Calculated properties

At the DFT-PBEsol level, tetragonal Ru₂BaSrO₆ (P4/mmm) shows a conventional cell volume of 122.9 Å³ and a number of formula units Z of 1.
At the DFT-PBEsol level, Cu2In3 (C2/m) shows a unit cell volume (Z = 2) of 189.4 Å³.
At the DFT-r2SCAN level, orthorhombic Ir₅Co₃ (Amm2) shows a unit cell volume of 211.0 Å³ and a number of formula units Z of 2.
According to r2SCAN+rVV10, tetragonal Al₃CoPt₂ (P4/mmm) has a unit cell volume (6 atoms) of 79.44 Å³ and a volume per atom of 13.24 Å³.
At the DFT-HSE06 level, orthorhombic Pd₂CaAsP₃ (Imm2) shows a cell volume of 276.6 Å³, a number of atoms in the cell of 14 and a volume per atom of 19.76 Å³.
At the GFN1-xTB (tight binding) level, monoclinic Ga₂InAl₅P₂As₆ (Pm) shows a volume of the unit cell of 358.6 Å³, a number of formula units Z of 1 and a volume per atom of 22.41 Å³.
According to DFT-r2SCAN, Sn4SiCGe4 (P1) has a cell volume of 239.1 Å³ and a number of atoms in the cell of 10.
At the r2SCAN+rVV10 level, tetragonal La₂BaO₂ (I4/mmm) shows a unit cell volume (Z = 2) of 333.6 Å³.
According to r2SCAN+rVV10, hexagonal Na₂S (P6₃/mmc) has a unit cell volume of 118.5 Å³, a number of atoms in the cell of 6 and a volume per atom of 19.75 Å³.
According to SevenNet-l3i5 (machine-learned potential), PbCa3O4 (Pm-3m) has a unit cell volume (8 atoms) of 121.2 Å³.
At the SevenNet-l3i5 (machine-learned potential) level, spinel Rh₂CdO₄ shows a unit cell volume of 712.0 Å³ and a number of formula units Z of 8.
According to r2SCAN+rVV10, orthorhombic AlScBa₂Te₃Se₂ (Cmc2₁) has a unit cell volume (36 atoms) of 1142 Å³.
At the MACE-MPA-0 (machine-learned potential) level, L12 TiPd3 (Pm-3m) shows a unit cell volume (4 atoms) of 60.50 Å³.
According to DFT-r2SCAN, tetragonal Mg₂BaGe₂ (I4/mmm) has a cell volume (Z = 2) of 247.2 Å³ and a volume per atom of 24.72 Å³.
According to DFT-r2SCAN, monoclinic YBa₃N₃ (C2/m) has a volume of the unit cell (112 atoms) of 3194 Å³.
According to DFT (LDA), trigonal Hg₂MgSeTe₂ (P3m1) has a unit cell volume (Z = 1) of 188.8 Å³.